Simulation summary

Within r2SCAN+U, InMoO4 (C2/c, no. 15) (temp. 600 K) is found to have a median mean free path of heat-carrying phonons of 6.0 nm, a v_median of heat-carrying phonons of 2.9 km s⁻¹ and a median heat-carrier lifetime of 2.0 ps.

LiO6TaTe (R3, no. 146) (temp. 300 K) was studied in r2SCAN meta-GGA, where its median mean free path of heat-carrying phonons equals 41 nm, its v_median of heat-carrying phonons equals 4.0 km s⁻¹ and its median heat-carrier lifetime equals 10 ps.

RhF3 (R-3c) (at 600 K) was studied in r2SCAN meta-GGA, where its median mean free path of heat-carrying phonons equals 28 nm, its v_median of heat-carrying phonons equals 3.6 km s⁻¹ and its median heat-carrier lifetime equals 6.9 ps.

ZnMn3F8 (C222) (at 300 K) was studied in r2SCAN+U, where its median mean free path of heat-carrying phonons equals 12 nm, its v_median of heat-carrying phonons equals 2.1 km s⁻¹ and its median heat-carrier lifetime equals 5.2 ps.

AlF6GaV (P312, no. 149) (temp. 300 K) was studied in r2SCAN+U, where its median mean free path of heat-carrying phonons equals 2.6 nm, its v_median of heat-carrying phonons equals 1.9 km s⁻¹ and its median heat-carrier lifetime equals 1.3 ps.

Ba3CaMo2O9 (C2, no. 5) (temp. 600 K) was studied in r2SCAN+U, where its median mean free path of heat-carrying phonons equals 7.0 nm, its v_median of heat-carrying phonons equals 2.6 km s⁻¹ and its median heat-carrier lifetime equals 2.5 ps.

Mn2O14P4Si (C2/c, no. 15) (temp. 300 K) was studied in r2SCAN+U, where its median mean free path of heat-carrying phonons equals 8.6 nm, its v_median of heat-carrying phonons equals 2.6 km s⁻¹ and its median heat-carrier lifetime equals 3.5 ps.

AsP2Sb (Cm, no. 8) (temp. 300 K) was studied in r2SCAN+rVV10, where its median mean free path of heat-carrying phonons equals 61 nm, its v_median of heat-carrying phonons equals 2.2 km s⁻¹ and its median heat-carrier lifetime equals 24 ps.